* monoclinic Li$_3$TlF$_6$ in #14: r2SCAN+rVV10, averaged at 300 K average hole effective mass 5.04 m_e